monoclinic ZrSn2Se6 in #12 / r2SCAN+rVV10 / unit cell volume: 474.9 Å³ / number of formula units Z: 2 / volume per atom: 26.39 Å³
Sc4Ni8Pt8ZnAu3 in Fmm2 / GGA-PBEsol / unit cell volume (96 atoms): 1402 Å³
zinc-blende BP in #216 / GGA-PBEsol / unit cell volume (8 atoms): 92.38 Å³ / volume per atom: 11.55 Å³
monoclinic In6Te11Se4 in #8 / r2SCAN+rVV10 / unit cell volume: 1361 Å³ / number of atoms in the cell: 42